DFT results

With PET-OMAD-S (machine-learned potential), we obtain for CuPt4RhTi6 (#47) a unit cell volume (Z = 1) of 176.1 Å³ and a volume per atom of 14.68 Å³.
Calculations on AlLaS3 (#221) with r²SCAN+D3(BJ) yield a unit cell volume of 99.61 Å³ and a number of atoms in the cell of 5.